NiNbSi$_{4}$ [#22] by PET-MAD-S 1.6 (machine-learned potential) -> unit cell volume 322.7 Å³, number of formula units Z 4
GaIn$_{3}$N$_{4}$ [#186] by PET-OMAD-S (machine-learned potential) -> cell volume V (16 atoms) 230.4 Å³
Cu$_{2}$Zn$_{3}$As$_{4}$O$_{16}$ [#1] by r2SCAN+U -> unit cell volume 310.0 Å³, number of formula units Z 1
SrCd2Al3 [P6/mmm] by DFT-PBEsol -> unit cell volume 132.1 Å³, number of formula units Z 1
platinum manganese [#74] by DFT-r2SCAN -> unit cell volume (Z = 20) 588.4 Å³, volume per atom 14.71 Å³
BaI2 [P-62m] by PET-OMAD-S+D3(BJ) (machine-learned potential) -> unit cell volume (9 atoms) 341.8 Å³, volume per atom 37.98 Å³
InSc$_{4}$B$_{2}$S [#187] by PET-MAD-S 1.6 (machine-learned potential) -> cell volume V (Z = 1) 147.9 Å³, volume per atom 18.49 Å³
Ta5Ru [P4/mmm] by OFR2 -> unit-cell volume (6 atoms) 101.8 Å³
Ag$_{2}$AuNi$_{5}$ [#42] by DFT-r2SCAN (remark: doubtful) -> conventional cell volume (32 atoms) 421.2 Å³
cesium dibromochloride [#129] by r2SCAN+rVV10 -> volume of the unit cell 346.8 Å³, number of atoms in the cell 8, volume per atom 43.35 Å³
ceria (CeO2) [Fm-3m] by MACE-MPA-0 (machine-learned potential) -> unit cell volume 162.9 Å³, number of atoms in the cell 12, volume per atom 13.58 Å³
TaAg$_{2}$RbTe$_{4}$ [#33] by DFT-r2SCAN -> cell volume V (Z = 4) 1152 Å³